Sc2Ag8Zn (space group C2/m); r2SCAN meta-GGA; Vzz(Sc) 0.39 ×10²¹ V/m²; asymmetry parameter η of the Sc EFG tensor 0.41; unsigned quadrupole coupling constant (QCC) of Sc 2.08 MHz; highest-frequency Sc NQR line 0.438 MHz; Vzz(Zn) -2.58 ×10²¹ V/m²; asymmetry parameter η of the Zn EFG tensor 0.44